Simulation summary

* Na2Li4V2O7 [C2, #5]: PBE+U cell volume 300.0 Å³, number of atoms in the cell 30, volume per atom 10.00 Å³
* BaPbTi2O6 [Cm, #8]: MACE-MPA-0 (machine-learned potential) cell volume V (20 atoms) 266.1 Å³, volume per atom 13.31 Å³